{"compound": "W5Al6", "space_group": "Cmmm", "method": "DFT (PBEsol)", "cell volume [Å³]": 330.2, "number of atoms in the cell": 22}
{"compound": "Au₄Zn", "space_group": "Imma, no. 74", "method": "DFT (r2SCAN)", "cell volume [Å³]": 434.6, "number of atoms in the cell": 20}
{"compound": "alpha-BiFeO₃", "method": "DFT (r2SCAN)", "cell volume (hexagonal axes, 30 atoms) [Å³]": 372.9, "volume per atom [Å³]": 12.43}
{"compound": "Pt₂ZnSn", "space_group": "F-43m, no. 216", "method": "DFT (r2SCAN)", "cell volume (16 atoms) [Å³]": 265.1}
{"compound": "Ce₂Ag₈Al₉", "space_group": "R-3m, no. 166", "method": "DFT (PBE)", "cell volume (hexagonal axes, 57 atoms) [Å³]": 1053}
{"compound": "NiCuSb₂", "space_group": "P-3m1, no. 164", "method": "HISS", "cell volume (4 atoms) [Å³]": 72.34}
{"compound": "K₂CrBr₄", "space_group": "P4/mmm, no. 123", "method": "r²SCAN+U+rVV10", "cell volume (Z = 1) [Å³]": 234.4}
{"compound": "SrCaB4C4", "space_group": "P4/nbm", "method": "DFT (r2SCAN)", "cell volume (20 atoms) [Å³]": 224.8, "volume per atom [Å³]": 11.24}
{"compound": "TiMoNbIr", "space_group": "F-43m", "method": "SevenNet-0 (machine-learned potential)", "cell volume [Å³]": 253.9, "number of formula units Z": 4}
{"compound": "C₄H₄AgF₄N₂NbO", "space_group": "Cmce, no. 64", "method": "r²SCAN+rVV10", "cell volume (Z = 8) [Å³]": 1608}
{"compound": "L10 NbIr", "method": "PET-MAD-S 1.6 (machine-learned potential)", "cell volume [Å³]": 31.96, "number of atoms in the cell": 2}
{"compound": "SbSI", "space_group": "R-3m", "method": "rev-vdW-DF2", "cell volume (hexagonal axes) [Å³]": 555.7, "number of formula units Z": 6, "volume per atom [Å³]": 30.87}
{"compound": "Na₂AgScF₆", "space_group": "Fm-3m, no. 225", "method": "DFT (PBEsol)", "cell volume (Z = 4) [Å³]": 647.1}
{"compound": "MoRh", "space_group": "Pmma, no. 51", "method": "DFT (PBEsol)", "cell volume (12 atoms) [Å³]": 171.0}
{"compound": "BaSrScTiO₆", "space_group": "F-43m, no. 216", "method": "DFT (PBEsol)", "cell volume [Å³]": 520.6, "number of formula units Z": 4, "volume per atom [Å³]": 13.01}
{"compound": "1T-PtTe₂", "method": "AM05", "cell volume (3 atoms) [Å³]": 74.48}